Task: estimate the r2SCAN + spin-orbit coupling result for p-type carriers in MgLa2O4 (I4/mmm).
Answer: Seebeck coefficient S at T = 300 K and doping concentration 1e+18 cm⁻³ 683 μV/K, Seebeck coefficient S at T = 300 K and doping concentration 1e+19 cm⁻³ 485 μV/K, Seebeck coefficient S at T = 300 K and doping concentration 1e+20 cm⁻³ 287 μV/K and Seebeck coefficient S at T = 300 K and doping concentration 1e+21 cm⁻³ 96 μV/K

Task: estimate the r2SCAN + spin-orbit coupling result for holes in cinnabar (HgS) (P3221).
Answer: Seebeck coefficient S at T = 300 K and doping concentration 1e+18 cm⁻³ 635 μV/K, Seebeck coefficient S at T = 300 K and doping concentration 1e+19 cm⁻³ 437 μV/K, Seebeck coefficient S at T = 300 K and doping concentration 1e+20 cm⁻³ 245 μV/K and Seebeck coefficient S at T = 300 K and doping concentration 1e+21 cm⁻³ 84 μV/K